Simulation summary

1. YNbN₂ (yttrium niobium nitride) (space group No. 194): HSE06 hybrid DFT conventional cell volume (Z = 2) 95.76 Å³, volume per atom 11.97 Å³
2. CaMgP₂Se₆ (space group No. 146): r2SCAN+rVV10 unit-cell volume (hexagonal axes) 762.3 Å³, number of formula units Z 3
3. LiMg(CN₂)(N₃) (space group No. 10): r2SCAN+rVV10 unit cell volume 84.48 Å³, number of atoms in the cell 8
4. Li2Na2SeTe (space group P4mm): PBEsol+SOC unit cell volume 140.7 Å³, number of atoms in the cell 6, volume per atom 23.45 Å³
5. TaRu3C4 (space group Cmmm): DFT (PBE) unit cell volume (16 atoms) 164.8 Å³
6. Cd₂HgSe₂Te (space group No. 8): MACE-MPA-0 (machine-learned potential) volume of the unit cell (12 atoms) 390.0 Å³
7. Eu₅Co₂C₆ (europium cobalt carbide) (space group No. 166): PBE+U conventional cell volume (hexagonal axes) 685.2 Å³, number of formula units Z 3
8. intermetallic Co₂AgSn (space group No. 123): DFT (PBEsol) unit-cell volume 55.72 Å³, number of formula units Z 1, volume per atom 13.93 Å³
9. KMnF₄ (potassium manganese fluoride) (space group No. 148): DFT (PBE) unit cell volume (hexagonal axes) 884.0 Å³, number of atoms in the cell 54, volume per atom 16.37 Å³
10. AlGa₃P₂N₂ (space group No. 139): r2SCAN meta-GGA unit cell volume 209.3 Å³, number of formula units Z 2
11. Zn₂SnSe₂S₂ (space group No. 3): SOGGA11 unit cell volume (7 atoms) 190.2 Å³, volume per atom 27.18 Å³
12. Ba₂CaPbTi₄O₁₂ (space group No. 107): DFT (PBEsol) unit cell volume (40 atoms) 491.1 Å³
13. NaVN₂ (sodium vanadium nitride) (space group No. 33): DFT (PBE) unit cell volume 222.9 Å³, number of formula units Z 4
14. Sc2PdGe6 (space group Cmce): BEEF-vdW volume of the unit cell 1378 Å³, number of formula units Z 8
15. Cd₄SnTe₅ (cadmium tin telluride) (space group No. 71): PET-OMAD-S (machine-learned potential) volume of the unit cell 552.1 Å³, number of atoms in the cell 20
16. Na₂LaBiSe₄ (sodium lanthanum bismuth selenide) (space group No. 10): r2SCAN+rVV10 conventional cell volume (Z = 1) 217.7 Å³
17. Y₂B₃C (space group No. 44): DFT (PBEsol) conventional cell volume 132.6 Å³, number of atoms in the cell 12, volume per atom 11.05 Å³
18. Rb (space group No. 1): SevenNet-l3i5 (machine-learned potential) unit cell volume (8 atoms) 763.3 Å³
19. KAgGaAlO4 (space group P21): r2SCAN+rVV10 unit cell volume 220.0 Å³, number of atoms in the cell 16
20. MnSbO₄ (space group No. 14): r2SCAN+U cell volume (12 atoms) 131.9 Å³, volume per atom 10.99 Å³
21. HfO₂ (hafnium oxide) (space group No. 29): SevenNet-0 (machine-learned potential) unit cell volume 134.8 Å³, number of atoms in the cell 12
22. intermetallic WPdPt (space group No. 63): EAM (force field) unit-cell volume 194.4 Å³, number of atoms in the cell 12, volume per atom 16.20 Å³
23. intermetallic BaSr₄Ir (space group No. 15): r2SCAN meta-GGA cell volume V 1200 Å³, number of formula units Z 4
24. Cu₂MoO₄(SeO₃) (space group No. 14): r2SCAN+U+rVV10 unit cell volume 586.5 Å³, number of formula units Z 4, volume per atom 13.33 Å³
25. fcc Ca (space group No. 225): MEAM (force field) unit cell volume 173.8 Å³, number of atoms in the cell 4
26. intermetallic Pt₅Zn₃ (space group No. 65): r2SCAN meta-GGA conventional cell volume (Z = 2) 232.2 Å³, volume per atom 14.51 Å³
27. intermetallic WMoAuAl₅ (space group No. 25): PET-MAD-S 1.6 (machine-learned potential) unit cell volume 121.0 Å³, number of atoms in the cell 8
28. intermetallic CuAu (space group No. 164): r2SCAN+SOC cell volume (4 atoms) 59.33 Å³
29. intermetallic Nb₃Mo₂ (space group No. 69): SG4 unit cell volume (20 atoms) 330.5 Å³, volume per atom 16.53 Å³
30. Y₂InN (yttrium indium nitride) (space group No. 63): DFT (PBEsol) unit-cell volume 317.1 Å³, number of formula units Z 4, volume per atom 19.82 Å³
31. rhodochrosite (MnCO₃): MACE-MPA-0 (machine-learned potential) cell volume V (hexagonal axes, Z = 6) 329.6 Å³, volume per atom 10.99 Å³
32. Ti₂V₄MoWSi₄ (space group No. 8): HSE06 hybrid DFT unit cell volume 330.6 Å³, number of atoms in the cell 24